DFT results

We ran r2SCAN on L21 SnMnCo2 (evaluated at temperature T = 300 K) and found that its frequency below which heat is carried (50%) is 118 cm-1 and its frequency below which heat is carried (90%) is 219 cm-1.
We ran r²SCAN with HSE06 band edges on the Ga_i defect in ordered Ga0.875Al0.125P (F-43m) (growth conditions most conducive to defect formation) (remark: further charges may be stable) and found that its formation energy with Fermi level in mid gap is 3.42 eV.
When CuY3SiS7 (P63) is calculated with HSE06, the calculated least direct gap is 2.94 eV, the density is 4.04 g/cm³ and the energy above competing phases is -16 meV/atom. In the lab, it shows a density of 4.069 g/cm³ (hexagonal, X-ray density).
We ran HSE06 on the As_O defect in amorphous AlO (atomic ratio Al:O = 40:60) (mean of the individual site values) (remark: this method missed its lab check; a learned potential made the glass) and found that its vertical level above valence band (charge 0 to +1) is 1.14 eV, its vertical level below conduction band (charge 0 to +1) is 4.33 eV, its vertical level above valence band (charge 0 to -1) is 4.81 eV, its vertical level below conduction band (charge 0 to -1) is 0.65 eV, its vertical level above valence band (charge -1 to 0) is 1.69 eV and its vertical level below conduction band (charge -1 to 0) is 3.78 eV.
We ran r²SCAN+rVV10 on a (111)-oriented face-centered cubic lead surface and found that its surface energy is 0.48 J/m2. When Pb (Fm-3m) is measured, the mean surface energy is 0.56 J/m² (generally measured just below melting point).
When electrons in C8H6Br2HgN4 (P21/c) is calculated with HSE06 + spin-orbit coupling, the highest power factor over relaxation time (300 K) is 8.0 ×10¹⁰ W/(m K² s), the highest power factor over relaxation time (600 K) is 9.9 ×10¹⁰ W/(m K² s) and the highest power factor over relaxation time (900 K) is 10 ×10¹⁰ W/(m K² s).
We ran r²SCAN + spin-orbit coupling on electrons in CuSbAs2 (I-42d) (remark: The undoped crystal's own electrons and holes change the coefficient by 10 μV/K or more up to 10²⁰ per cm³ at 300 K, up to 10²⁰ at 600 K and up to 10²¹ at 900 K, and the second set's often at heavier doping and lower temperature too. Those values, of which some even have their sign reversed, hang on the overlap, and on giving electrons and holes the same relaxation time. r2SCAN can close a real gap. HSE06 gives these bands no gap) and found that its highest power factor over relaxation time (300 K) is 11 ×10¹⁰ W/(m K² s), its highest power factor over relaxation time (600 K) is 34 ×10¹⁰ W/(m K² s) and its highest power factor over relaxation time (900 K) is 50 ×10¹⁰ W/(m K² s).
When Al3In2Sc2N7 (Cm) (-0.8% [010] uniaxial strain) is calculated with PBEsol, the calculated smallest direct gap is 2.182 eV.
When InRh2Nb2 (P4/mbm) is calculated with r2SCAN, the unscreened plasma energy of free electrons is 3.77 eV, the least unscreened plasma energy over polarisations is 3.65 eV, the lowest plasmon is 13.03 eV, the sunlight absorbed by an opaque piece is 41 %, the daylight through a 10 nm film is 15 % and the width of hyperbolic range is 0.00 eV.
When TiAlSbO6 (Pnc2) is calculated with r2SCAN, the density is 5.34 g/cm³, the energy above competing phases is 24 meV/atom and the cohesive energy is 5.72 eV/atom.
When francium oxide (R-3m) is calculated with r²SCAN+rVV10 shifted to the HSE06 gap, the refractive index at 589 nm (across c) is 2.33 and the refractive index at 589 nm (along c) is 2.30.
When Cs4Ag2SbP (Amm2) is calculated with r²SCAN+rVV10, the mean electron mass is 0.44 m_e.
When Rh5Cr (Cmmm) is calculated with r2SCAN, the lowest optical phonon at the zone centre (negative if imaginary) is 140.6 cm⁻¹.
We ran MACE-MPA-0+D3(BJ) (machine-learned potential) on C6H16Cu2N2O12 (P-1) and found that its lowest optical phonon at the zone centre (negative if imaginary) is 59.90 cm⁻¹.
We ran r2SCAN on ordered SrZn2Sn1.5Ge0.5 (P-4m2) and found that its field gradient Vzz (Sr) is 1.74 ×10²¹ V/m², its field gradient's asymmetry (Sr) is 0.13, its quadrupole coupling size (Sr) is 12.8 MHz, its highest NQR line (Sr) is 2.13 MHz, its field gradient Vzz (Ge) is -12.7 ×10²¹ V/m² and its field gradient's asymmetry (Ge) is 0.00.
We ran r²SCAN+rVV10 on AlSiSe3 (P-31m) and found that its mean Bader charge (Al) is 2.17 e, its mean Bader charge (Si) is 1.64 e and its mean Bader charge (Se) is -1.27 e.
When Ga2Cu3 (C2/m) is calculated with r2SCAN, the resistivity times mean free path along worst axis is 9.94 ×10⁻¹⁶ Ω m².
When Zn2PdSr2 (C2/m) is calculated with r2SCAN, the mean Bader basin volume (Sr) is 22.1 Å³, the mean Bader basin volume (Pd) is 29.2 Å³ and the mean Bader basin volume (Zn) is 28.6 Å³.
When ordered In0.625Ga0.375As0.625Sb0.375 (R3m) ((0001) biaxial strain, ε = -2.4%) is calculated with PBEsol, the energy relative to the unstrained cell is 11.16 meV/atom and the mean in-plane stress, positive in tension is -2.617 GPa.
We ran the study of adsorption in BEEF-vdW (on RPBE's structures) on a (10-11)-oriented CoMn3Si4 surface (R3) and found that its spread of the adsorption energy of O over BEEF-vdW's ensemble is 0.22 eV, its spread of the adsorption energy of N over BEEF-vdW's ensemble is 0.18 eV and its spread of the adsorption energy of N less that of O over BEEF-vdW's ensemble is 0.19 eV.
We ran r2SCAN on Pt3CoMn4 (Pmmm) and found that its net moment is 2.30 μB/atom.
When SrRh2O4 (Pnma) is calculated with r2SCAN, the nearest neighbours (Rh–O) is 2.05 Å and the nearest neighbours (Sr–O) is 2.48 Å.
We ran r2SCAN on AgLi5Sb2 (P-4m2) and found that its density is 4.50 g/cm³, its energy above competing phases is 7 meV/atom and its cohesive energy is 2.60 eV/atom.
We ran PBEsol on Al2Co3Mn (P4/mmm) and found that its volume is 11.2 Å³/atom.